| formula | space group | system | theory | result |
|---|---|---|---|---|
| BaMg9Ag3 | C2/m | - | r2SCAN | elastic constant (C11) 92.1 GPa; elastic constant (C12) 19.7 GPa; elastic constant (C13) 25.5 GPa; elastic constant (C22) 67.5 GPa; elastic constant (C23) 36.8 GPa; elastic constant (C33) 69.3 GPa |
| ZrTaSi | #139 | +3% shear deformation between [001] and [100] | HSE12 | lowest optical phonon at the zone centre (negative if imaginary) 137.5 cm⁻¹ |